{"formula": "ScPd", "sg": "Cmcm", "xc": "r2SCAN meta-GGA", "unit cell volume [Å³]": 148.6, "number of formula units Z": 4}
{"formula": "Na2IrO4", "sg": "P2/c", "xc": "r2SCAN meta-GGA", "unit cell volume (Z = 2) [Å³]": 204.1, "volume per atom [Å³]": 14.58}
{"formula": "Ca2BiMnO6", "sg": "P-1", "xc": "HSE06 hybrid DFT", "unit cell volume [Å³]": 246.4, "number of formula units Z": 2}
{"formula": "SnSi2", "sg": "Cm", "xc": "r²SCAN+D3(BJ)", "unit cell volume [Å³]": 583.3, "number of formula units Z": 8}